{"compound": "monoclinic GaBi2S4I", "space_group": "C2/m", "method": "PET-MAD-S 1.6 (machine-learned potential)", "cell volume [Å³]": 425.5, "number of atoms in the cell": 16, "volume per atom [Å³]": 26.59}
{"compound": "tetragonal Cu5Ni4", "space_group": "I4/mmm", "method": "r2SCAN", "cell volume (Z = 2) [Å³]": 197.6}
{"compound": "monoclinic RbB18N21", "space_group": "Pm", "method": "r2SCAN", "unit cell volume (Z = 1) [Å³]": 434.8}
{"compound": "hexagonal FeZr6Te2", "space_group": "P-62m", "method": "PBEsol", "cell volume [Å³]": 184.5, "number of formula units Z": 1}